| formula | symmetry | functional | energy spacing of the two uppermost valence bands [eV] |
|---|---|---|---|
| Ca1 O6 Y2 Zr1 | R3 | r2SCAN | 0.00 |
| Br1 Cs2 I5 Ti1 | I4mm | r2SCAN+rVV10 | 0.00 |
| As1 Rh1 Te1 | P2<sub>1</sub>3 | r2SCAN | 0.32 |
| MgCdSi2P4 | I-4 | r2SCAN | 0.15 |
| Sc1 Tb1 Te4 Tl2 | P2/m | r2SCAN+rVV10 | 0.92 |
| barium calcium tungstate (Ba<sub>2</sub>CaWO<sub>6</sub>) | I4/m | r2SCAN | 0.00 |
| C16H23N3O6 | P1 | r2SCAN+rVV10 | 0.65 |
| Mo1 N1 Na5 O4 | Cmcm | r2SCAN | 0.00 |
| CuSbOS | Pbcm | r2SCAN | 0.00 |
| SmTbCF2 | P3m1 | r2SCAN | 0.00 |
| calcium metatantalate (CaTa<sub>2</sub>O<sub>6</sub>) | P-31m | r2SCAN | 0.00 |
| Ag1 Br5 Ca1 Cs2 | Cmc2<sub>1</sub> | r2SCAN+rVV10 | 0.00 |
| Ca6AlN5 | P63/mcm | r2SCAN | 0.00 |
| lithium niobite (LiNbO<sub>2</sub>) | P6<sub>3</sub>/mmc | r2SCAN | 0.18 |
| lithium magnesium alanate (LiMgAl<sub>3</sub>H<sub>12</sub>) | P2<sub>1</sub>/c | r2SCAN | 0.00 |
| I6 In2 K1 Sm1 | R3 | r2SCAN+rVV10 | 0.53 |
| C36H34O2 | P-1 | r2SCAN+rVV10 | 0.69 |
| Ca5Ge2N6 | C2/c | r2SCAN | 0.03 |
| Cu2 Ge1 S2 Te2 Zn1 | C2 | r2SCAN | 0.01 |
| AcGaO3 | Pm-3m | r2SCAN | 0.00 |
| Cs1 O6 Pa1 W1 | Imma | r2SCAN | 0.04 |
| C<sub>8</sub>H<sub>8</sub>Cu<sub>2</sub>Mo<sub>4</sub>N<sub>4</sub>O<sub>13</sub> | P-1 | r2SCAN+rVV10 | 0.08 |
| Cs3GaTe3 | C2/m | r2SCAN+rVV10 | 0.04 |
| tin ditelluride (SnTe<sub>2</sub>) | Ibam | r2SCAN+rVV10 | 0.00 |
| Rb2BrCl | R-3m | r2SCAN+rVV10 | 0.00 |
| Li8As2Po | Immm | r2SCAN | 0.00 |
| SnB12H12 | C2/c | r2SCAN | 0.05 |
| Ag1 Ho1 Ra1 S3 | C2/m | r2SCAN+rVV10 | 0.44 |
| LaSeCl | Pnma | r2SCAN+rVV10 | 0.13 |
| Br7 Cs2 Mg2 Tl1 | I4/mmm | r2SCAN+rVV10 | 0.00 |
| orthorhombic perovskite barium zirconium sulfide | - | r2SCAN+rVV10 | 0.00 |
| Ba2Sr2Sb3 | C2/m | r2SCAN+rVV10 | 0.00 |